{"formula": "Ir₅Zn₂GaB₂", "sg": "P4/mbm", "xc": "r²SCAN", "volume of the conventional unit cell (Z = 2) [Å³]": 253.2}
{"formula": "Li₂TlAsO₄", "sg": "I-42m", "xc": "r²SCAN+D3(BJ)", "cell volume (16 atoms) [Å³]": 211.9}
{"formula": "Li2HgO2", "sg": "I4/mmm", "xc": "r²SCAN+rVV10", "unit-cell volume [Å³]": 113.4, "number of atoms in the cell": 10, "volume per atom [Å³]": 11.34}
{"formula": "Nb₆AlPb", "sg": "Pm-3", "xc": "PBEsol", "unit cell volume (8 atoms) [Å³]": 142.9, "volume per atom [Å³]": 17.87}
{"formula": "Na₂NiVF₇", "sg": "Imma", "xc": "HSE06", "volume of the unit cell [Å³]": 560.1, "number of formula units Z": 4}
{"formula": "Pd₄AgAu₂", "sg": "C2/m", "xc": "r²SCAN", "cell volume V (Z = 4) [Å³]": 448.0}
{"formula": "Ge₇Si₃", "sg": "R3m", "xc": "LDA", "volume of the unit cell (hexagonal axes) [Å³]": 632.3, "number of formula units Z": 3}
{"formula": "Cd₄SeTe₃", "sg": "R3m", "xc": "PET-OMat-S+D3(BJ) (machine-learned potential)", "volume of the conventional unit cell (hexagonal axes) [Å³]": 795.3, "number of formula units Z": 3, "volume per atom [Å³]": 33.14}
{"formula": "SrLa₂Se₂F₄", "sg": "I4/mmm", "xc": "PBEsol", "cell volume [Å³]": 334.7, "number of formula units Z": 2, "volume per atom [Å³]": 18.59}
{"formula": "Ba₈Ca", "sg": "I4/mmm", "xc": "r²SCAN+rVV10", "unit cell volume [Å³]": 1112, "number of atoms in the cell": 18}
{"formula": "CuAu-ordered GaP₀.₅As₀.₅", "xc": "r²SCAN+rVV10", "volume of the conventional unit cell (4 atoms) [Å³]": 85.23}
{"formula": "Tl₂AgPTe₄", "sg": "I-42m", "xc": "r²SCAN+rVV10", "conventional cell volume [Å³]": 488.5, "number of atoms in the cell": 16, "volume per atom [Å³]": 30.53}
{"formula": "V₇Sn", "sg": "Im-3m", "xc": "r²SCAN", "unit-cell volume [Å³]": 230.4, "number of formula units Z": 2}
{"formula": "CaMnSi", "sg": "P4/nmm", "xc": "r²SCAN", "volume of the unit cell [Å³]": 124.4, "number of atoms in the cell": 6}
{"formula": "hexagonal Li₃Sb", "sg": "P6₃/mmc", "xc": "optB88-vdW", "cell volume V [Å³]": 159.7, "number of atoms in the cell": 8}
{"formula": "ScFeC₂", "sg": "P6₃/mmc", "xc": "PBEsol", "volume of the conventional unit cell (8 atoms) [Å³]": 79.52, "volume per atom [Å³]": 9.940}
{"formula": "LaMgNi₂Ga₂", "sg": "P-3m1", "xc": "PBEsol", "cell volume (6 atoms) [Å³]": 105.4}
{"formula": "HfTi₂Pd₂", "sg": "I4/mmm", "xc": "r²SCAN", "unit cell volume [Å³]": 166.7, "number of formula units Z": 2}
{"formula": "InAl₄Sb₄P", "sg": "Cm", "xc": "r²SCAN+SOC", "conventional cell volume [Å³]": 567.0, "number of atoms in the cell": 20}
{"formula": "ordered ScSe₀.₅S₀.₅", "sg": "P6₃/mmc", "xc": "r²SCAN", "unit cell volume [Å³]": 151.3, "number of atoms in the cell": 8, "volume per atom [Å³]": 18.91}
{"formula": "Sr3Pb5TeBr14", "sg": "Imm2", "xc": "HSE06+D3", "volume of the unit cell (Z = 2) [Å³]": 1370, "volume per atom [Å³]": 29.78}
{"formula": "CoPt₂Ni", "sg": "Pmmm", "xc": "EAM (force field)", "unit-cell volume (4 atoms) [Å³]": 51.00}
{"formula": "BaGdFe₂O₅", "sg": "P4/mmm", "xc": "r²SCAN", "volume of the conventional unit cell (Z = 1) [Å³]": 115.6}
{"formula": "simple cubic Bi", "sg": "Pm-3m", "xc": "r²SCAN", "unit cell volume (1 atom) [Å³]": 34.48}
{"formula": "MgB₂O₄", "sg": "Cccm", "xc": "SevenNet-l3i5 (machine-learned potential)", "cell volume [Å³]": 236.0, "number of atoms in the cell": 28}
{"formula": "ordered K₀.₅Rb₀.₅Au", "sg": "Fm-3m", "xc": "PBE+D3", "unit-cell volume (16 atoms) [Å³]": 484.6}
{"formula": "HfNiAl", "sg": "P-62m", "xc": "PET-OMat-S (machine-learned potential)", "volume of the conventional unit cell (9 atoms) [Å³]": 140.6}
{"formula": "Zr₄TiZn₇", "sg": "P-1", "xc": "r²SCAN", "volume of the conventional unit cell (Z = 1) [Å³]": 209.2}
{"formula": "KH₂PO₃S", "sg": "Cm", "xc": "PBEsol", "unit cell volume [Å³]": 226.2, "number of atoms in the cell": 16, "volume per atom [Å³]": 14.14}
{"formula": "Sc₂Co₂Si₂C", "sg": "C2/m", "xc": "r²SCAN", "unit cell volume (14 atoms) [Å³]": 188.4}
{"formula": "Mn₂Hf₃S₈", "sg": "C2/m", "xc": "GAM", "volume of the unit cell [Å³]": 580.9, "number of atoms in the cell": 26}
{"formula": "Ba₄Ni", "sg": "Pm-3m", "xc": "LDA", "conventional cell volume (Z = 1) [Å³]": 202.8, "volume per atom [Å³]": 40.57}